Simulation summary

C27H20Br2O3 (P1) / r2SCAN+rVV10 / electron mass 4° off the c-axis 32 m_0
Au2BrI (P-421m), +1% uniaxial strain along [110], other dimensions held / rVV10 / theoretical energy band gap 1.31 eV